DFT-r2SCAN run on iron rhodium silicide FeRhSi (space group No. 129) finished: ωp = 2.09 eV, Fermi velocity vF (rms) = 2.87 ×10⁵ m/s, λ × ρ0 = 35.3 ×10⁻¹⁶ Ω m², minimum plasma frequency = 1.39 eV, largest principal value of ωp = 2.36 eV, product of resistivity and electron mean free path along the most favourable axis = 26.5 ×10⁻¹⁶ Ω m²
DFT-r2SCAN run on ScHfFeCu intermetallic (space group No. 99) finished: ωp = 4.96 eV, Fermi velocity vF (rms) = 4.74 ×10⁵ m/s, λ × ρ0 = 9.95 ×10⁻¹⁶ Ω m², minimum plasma frequency = 4.95 eV, largest principal value of ωp = 4.97 eV, product of resistivity and electron mean free path along the most favourable axis = 9.22 ×10⁻¹⁶ Ω m²
DFT-r2SCAN run on Ti2AuZn2 intermetallic (space group No. 127) finished: ωp = 2.18 eV, Fermi velocity vF (rms) = 2.16 ×10⁵ m/s, λ × ρ0 = 24.6 ×10⁻¹⁶ Ω m², minimum plasma frequency = 1.51 eV, largest principal value of ωp = 3.11 eV, product of resistivity and electron mean free path along the most favourable axis = 13.1 ×10⁻¹⁶ Ω m²
DFT-r2SCAN run on Mg2Ag2Zn intermetallic (space group No. 12) finished: ωp = 7.51 eV, Fermi velocity vF (rms) = 12.1 ×10⁵ m/s, λ × ρ0 = 11.0 ×10⁻¹⁶ Ω m², minimum plasma frequency = 6.92 eV, largest principal value of ωp = 7.98 eV, product of resistivity and electron mean free path along the most favourable axis = 9.73 ×10⁻¹⁶ Ω m²
DFT-r2SCAN run on HfCuGa2 intermetallic (space group No. 63) finished: ωp = 3.85 eV, Fermi velocity vF (rms) = 4.59 ×10⁵ m/s, λ × ρ0 = 16.3 ×10⁻¹⁶ Ω m², minimum plasma frequency = 3.61 eV, largest principal value of ωp = 3.99 eV, product of resistivity and electron mean free path along the most favourable axis = 15.5 ×10⁻¹⁶ Ω m²